compound; symmetry; functional; energy spacing of the two uppermost valence bands [eV]
C11H15BF2; #2; r²SCAN+rVV10; 0.29
NH4LuCl4; #15; r²SCAN+rVV10; 0.03
Na2LaAcSe4; #10; r²SCAN+rVV10; 0.05
SrSnSe2; Cm; r²SCAN+rVV10; 2.13
C14H12B2O4; #14; r²SCAN+rVV10; 0.00